Calculated properties

CaPd2Sb [R-3m] by DFT-r2SCAN => unscreened plasma energy of the conduction electrons 5.16 eV, minimum principal-axis bare plasma energy ħω_p,min 2.69 eV, energy of the lowest-lying plasmon 10.96 eV, Q_LSP (−ε′/ε″) at 633 nm 0.66, solar absorptance at zero transmittance 45 %, daylight transmittance of a 10 nm film 50 %
La2O2Se [P-3m1], O_i defect, under the most favorable growth conditions for the defect by r2SCAN with HSE06 band edges (remark: further charges may be stable) => formation energy with the Fermi level at midgap -0.21 eV
SrCaMgS3 [C2/c] by r2SCAN+SOC (remark: doubtful) => electron band mass 0.44 m0
TiMo5Pt2 [P-4m2] by PET-OMat-S (machine-learned potential) => cell volume per atom 15.7 A^3/atom
Ba2Rh2In3 [C2/m], (010) surface, ending in Ba2Rh2In3 over Ba2Rh2In3 by DFT-r2SCAN => direction-averaged surface stress (tensile positive) 0.8 N/m
MgAu5As [P4/mmm] by DFT-r2SCAN => real part of the dielectric function at 633 nm -16, imaginary relative permittivity (2nk) at 633 nm 12
Sr4Au3Al [Pmm2] by DFT-r2SCAN => second-order elastic constant C11 45.5 GPa, second-order elastic constant C12 31.9 GPa, second-order elastic constant C13 28.2 GPa, second-order elastic constant C22 56.1 GPa, second-order elastic constant C23 32.8 GPa, second-order elastic constant C33 46.8 GPa
BaGeV2O8 [C2/m] by DFT-r2SCAN => electron Fröhlich coupling constant 6.79, Fröhlich coupling constant α for holes 5.69, effective longitudinal optical phonon frequency 51 meV
MgSnP2 [I-42d], gap: HSE06, wavelength: 589, thickness: 500 by r2SCAN with independent particles and HSE06's gap, at 589 nm => refractive index at 589 nm (for photon energies below the direct gap) 3.18, birefringence Δn at 589 nm for a photon energy below the direct gap 0.075
Ti4AgZn5 [P4/mmm] by DFT-r2SCAN => bulk modulus K 114 GPa
CuAl0.875In0.125S2 [I-42d], random alloy by DFT-r2SCAN => cell volume per atom 18.7 A^3/atom
(100) InP surface, terminated by a half layer of In, with P beneath, from the bulk band edges by DFT-HSE06 => surface ionization potential (IP) 5.10 eV; vs experiment: surface ionisation energy = 5.65 eV ((100) face, cleaned and annealed surface, UV photoemission)
Au8Zn2Sn [C2/m] by DFT-r2SCAN => formation energy per atom -0.07 eV atom⁻¹
SrMg2O3 [Immm], temperature: 300, mass of: Mg, mass: 65.4 by Boltzmann equation in PET-MAD, on a structure that the potential relaxed and DFT didn't, with Mg's mass set to 65.4 => mean phonon thermal conductivity at 300 K from ML-potential Boltzmann transport with mass substitution on one element 8.15 W/(m K), largest eigenvalue of the κ_l tensor at 300 K (Peierls–Boltzmann equation, machine-learned force field, mass of one species rescaled) 9.80 W/(m K), smallest principal value of the MLIP-based BTE lattice thermal conductivity tensor at 300 K with the mass of one element artificially altered 6.74 W/(m K), lattice thermal conductivity anisotropy ratio κ_max/κ_min at 300 K (BTE, machine-learned potential, one element's mass changed) 1.45, average κ_L at 300 K without isotope scattering (MLIP, BTE, one element's mass altered) 8.28 W/(m K), mean relative phonon linewidth at 300 K (BTE, machine-learning potential, one element's mass changed) 2.19 %
SrLa2As3 [P-3m1] by r2SCAN+rVV10 => ħω_p 2.64 eV, rms band velocity at the Fermi level 2.99 ×10⁵ m/s, electrical resistivity times electron MFP 22.8 ×10⁻¹⁶ Ω m², lowest free-carrier plasma energy 2.17 eV, ω_p,max 2.84 eV, resistivity scaling figure of merit ρλ for the best axis 20.3 ×10⁻¹⁶ Ω m²
C8H8CuN6O4 [P2_1/c] by r2SCAN+rVV10 shifted to the HSE06 gap => long-wavelength refractive index 1.87, ion-clamped dielectric constant 3.49, index of refraction n for 589 nm light 1.96, Δn(λ → ∞) 0.428, optical anisotropy Δn (589 nm) 0.475, E_onset (direct absorption, α = 1/μm) 2.79 eV